DFT results

## Magnéli phase O$_{49}$W$_{18}$
r2SCAN+rVV10 results
formation energy: -2.32 eV atom⁻¹
expt.: formation enthalpy -13800 kJ/mol, or -2.13 eV/atom (monoclinic)

## HfNbRh$_{6}$ (space group P4/mmm, no. 123)
r²SCAN results
formation energy: -0.69 eV atom⁻¹

## I$_{8}$K$_{5}$Na$_{3}$ (space group R-3m, no. 166)
r2SCAN+rVV10 results
distance to the convex hull: 13 meV atom⁻¹
cohesive energy E$_{c}$: 2.82 eV atom⁻¹
ρ: 3.40 g/cm^3
E$_{form}$ (SOC): -1.583 eV atom⁻¹

## InS (space group R3m, no. 160), H in an interstitial position
r2SCAN+rVV10 with HSE06 band edges results
zero-phonon line (ZPL) for electron capture at q = 0: 0.96 eV
lattice relaxation energy for electron capture by the 0 charge state: 0.28 eV
mean phonon energy of the q → q − 1 electron-capture transition with q = 0: 40 meV
lower-bound estimate of the Huang–Rhys parameter S for electron trapping in charge state 0: 7.0
classical NMP barrier (e⁻ capture, initial charge state 0): 0.41 eV
peak photon energy emitted if electron capture by the 0 charge state is radiative: 0.68 eV

## Hf$_{2}$S$_{6}$Zr (space group Cm, no. 8), under uniaxial strain of +2% in the [100] direction
r²SCAN results
ε(0): 33.2

## Li$_{3}$MnO$_{6}$Pd (space group C2, no. 5)
r²SCAN results
site-projected magnetic moment of Mn: 2.36 μ_B
site-projected magnetic moment of Pd: -0.17 μ_B

## HfLa$_{2}$O$_{5}$ (space group Pnma, no. 62)
r²SCAN results
mean polar LO phonon energy: 63 meV

## Fe$_{4}$IrRh (space group C2/m, no. 12)
r²SCAN results
d(log moment)/d(log volume): 0.44
modulus of hydrostatic compression: 210 GPa